{"formula": "Ca8As5Br", "sg": "I-4, #82", "xc": "AMSET (on r2SCAN's bands)", "electron drift mobility in the PV cell [cm² V⁻¹ s⁻¹]": 10.2, "hole mobility μp in the solar cell [cm² V⁻¹ s⁻¹]": 29.5}